DFT (r2SCAN) predicts that a film of TaIr3 on GaSb(001) has an interfacial energy per unit area (γ_int) of 1.25 J/m2.